[r²SCAN with spin–orbit coupling] Fe3Al2Si4 (space group Cmcm) (remark: The undoped crystal's own electrons and holes change the coefficient by 10 μV/K or more up to 10²¹ per cm³ at 300 K, up to 10²¹ at 600 K and up to 10²¹ at 900 K, and the second set's often at heavier doping and lower temperature too. Those values hang on the overlap, and on giving electrons and holes the same relaxation time): undoped conductivity over relaxation time (a, 300 K) = 580 ×10¹⁸ per Ω m s, undoped conductivity over relaxation time (a, 600 K) = 580 ×10¹⁸ per Ω m s, undoped conductivity over relaxation time (a, 900 K) = 570 ×10¹⁸ per Ω m s, undoped conductivity over relaxation time (b, 300 K) = 22 ×10¹⁸ per Ω m s, undoped conductivity over relaxation time (b, 600 K) = 23 ×10¹⁸ per Ω m s, undoped conductivity over relaxation time (b, 900 K) = 25 ×10¹⁸ per Ω m s
[r²SCAN with spin–orbit coupling] Ca2Mg2GeSi (space group P4mm) (remark: The undoped crystal's own electrons and holes change the coefficient by 10 μV/K or more up to 10¹⁸ per cm³ at 300 K, up to 10¹⁹ at 600 K and up to 10²⁰ at 900 K, and the second set's often at heavier doping and lower temperature too. Those values hang on the gap, and on giving electrons and holes the same relaxation time. r2SCAN usually makes a gap too narrow. HSE06 gives these bands a gap of 0.45 eV): undoped conductivity over relaxation time (a, 300 K) = 0.029 ×10¹⁸ per Ω m s, undoped conductivity over relaxation time (a, 600 K) = 1.2 ×10¹⁸ per Ω m s, undoped conductivity over relaxation time (a, 900 K) = 5.2 ×10¹⁸ per Ω m s, undoped conductivity over relaxation time (c, 300 K) = 0.0054 ×10¹⁸ per Ω m s, undoped conductivity over relaxation time (c, 600 K) = 0.30 ×10¹⁸ per Ω m s, undoped conductivity over relaxation time (c, 900 K) = 1.4 ×10¹⁸ per Ω m s
[HSE06 with spin–orbit coupling] ordered Ba1.5Ca0.5Ge (space group Ibam): undoped conductivity over relaxation time (c, 300 K) = 0.0024 ×10¹⁸ per Ω m s, undoped conductivity over relaxation time (c, 600 K) = 0.15 ×10¹⁸ per Ω m s, undoped conductivity over relaxation time (c, 900 K) = 0.78 ×10¹⁸ per Ω m s